DFT results

Ba$_2$Ga intermetallic (#139); r2SCAN+rVV10; bulk modulus B: 16 GPa
La$_2$Ir$_2$Ga$_3$ intermetallic (#12); r²SCAN; bulk modulus B: 107 GPa